r2SCAN gives Ti4CuAuN2 (space group P-6m2) a reflectivity at 450 nm of 50 %, a reflectivity at 550 nm of 51 %, a reflectivity at 633 nm of 52 % and a reflectivity at 650 nm of 51 %.